{"formula": "Hg2VO4", "sg": "Fd-3m", "xc": "PBE+U", "net spin moment [μ_B/atom]": 0.0}
{"formula": "lithium aluminum disulfide (LiAlS2)", "sg": "Ibam, orthorhombic", "xc": "GGA-PBE", "net spin moment [μ_B/atom]": 0.0}
{"formula": "Mg5Mn2O8", "sg": "Immm, orthorhombic", "xc": "r²SCAN", "remark": "the magnetic order is undecided", "net spin moment [μ_B/atom]": 0.0}
{"formula": "Nb5Te4", "sg": "I4/m, tetragonal", "xc": "r²SCAN", "net spin moment [μ_B/atom]": 0.0}